Simulation summary

crystal  symmetry  system  functional  remark  result
triclinic Pd2Pt5B2  P-1  -  DFT-r2SCAN  -  states at the Fermi level 0.54 per eV per atom
beta-zirconium oxide phosphate  -  -  DFT-r2SCAN  -  band gap's slope at 300 K -0.57 meV/K; band gap's zero point shift -714 meV; band gap's shift at 300 K -793 meV; band gap's change from 0 to 300 K -79 meV; mean electronic permittivity 3.30
orthorhombic Sc4PS3  Cmmm  -  DFT-r2SCAN  metallic, and in good metals electrons carry most of the heat  bulk over shear modulus 1.60; longitudinal sound speed 7.28 km/s; transverse sound speed 4.25 km/s; mean sound speed 4.71 km/s; Debye temperature 535 K; minimum lattice thermal conductivity 1.3 W/(m K)
hexagonal Ti6InAl  P-6m2  -  DFT-r2SCAN  -  permittivity at 633 nm (ε1) 2.4; permittivity at 633 nm (ε2) 25
BaGa2Se4  Cccm  Se vacancy, site 8l at 0.24 0.91 0  r²SCAN+rVV10 with HSE06 band edges  -  zero phonon line (electron capture at charge +1) 1.71 eV; relaxation energy (electron capture at charge +1) 1.01 eV; mean phonon energy (electron capture at charge +1) 17 meV; lower bound on the Huang Rhys factor (electron capture at charge +1) 59.3; classical barrier to nonradiative capture (electron capture at charge +1) 0.12 eV; emission peak if radiative (electron capture at charge +1) 0.70 eV
trigonal Ba3P6O6N8  P-3  S(N), 6g site at fractional coordinates 0.02, 0.33, 0.4, in equilibrium with the competing phases the host would decompose into  r²SCAN with HSE06 band edges  -  formation energy with Fermi level at valence band top (charge +1) 0.37 eV; formation energy with Fermi level at valence band top (charge 0) 4.10 eV; formation energy with Fermi level at valence band top (charge -1) 7.61 eV; formation energy with Fermi level at valence band top (charge -2) 11.61 eV; formation energy with Fermi level at valence band top (charge -3) 16.41 eV
rhombohedral Rb3Y3NpTe8  R-3m  -  r²SCAN+rVV10  -  magnetisation 0.060 T
Y2NbRu2  Immm  -  DFT-r2SCAN  -  interband ε2 (0.5 eV) 53; interband ε2 (0.75 eV) 46; interband ε2 (1 eV) 37; interband ε2 (1.25 eV) 38; interband ε2 (1.5 eV) 32; interband ε2 (2 eV) 22
wurtzite ZnO  P63mc  S on O's site next to a vacancy of Zn  DFT-HSE06  S_O–v_Zn can rearrange into a lower defect  metastable transition level above valence band (+2/+1) 0.32 eV; metastable transition level below conduction band (+2/+1) 2.21 eV; metastable transition level above valence band (0/-1) 1.88 eV; metastable transition level below conduction band (0/-1) 0.65 eV; metastable transition level above valence band (-1/-2) 1.48 eV; metastable transition level below conduction band (-1/-2) 1.05 eV
Pd2Ag2Al  I4/mmm  (110) surface, 8.2 Å film  DFT-PBEsol  -  surface energy 1.41 J/m²
trigonal Ga5Al3TeSe7  P3m1  -  r²SCAN+D3(BJ)  -  mean electron mass 0.52 electron masses
tetragonal MoPd6Al  P4/mmm  -  EAM (force field)  -  lowest optical phonon at the zone centre (negative if imaginary) 87.34 cm⁻¹
monoclinic Ba2AsSe4  P2_1/m  -  r²SCAN+rVV10  -  volume 30.1 Å³ per atom
monoclinic Na2BeSiO4  P2_1/c  N(O), 4e site (0.44, 0.17, 0.93)  DFT-HSE06  further charges may be stable  transition level above valence band (0/-1) 3.05 eV; transition level below conduction band (0/-1) 3.48 eV
Ag2InAlSe4  I-4  Al vacancy  r²SCAN+rVV10 with HSE06 band edges  further charges may be stable  zero phonon line (electron capture at charge 0) 0.91 eV
(10-11) trigonal La3MnGa5O14 surface  P321  top layer a half layer of Ga, then 2 O  r²SCAN+U  -  filled surface states above valence top 1.07 eV; empty surface states below conduction bottom 0.62 eV; tensile surface stress averaged over directions 0.9 N/m